First-principles data

| Crystal | Space group | Functional | Theoretical minimum direct energy gap [eV] | Theoretical band gap including spin-orbit coupling [eV] |
|---|---|---|---|---|
| monoclinic Na₃(NO₃)(SO₄)·H₂O | P2₁/m, no. 11 | hybrid DFT (HSE06) | 5.21 | 5.18 |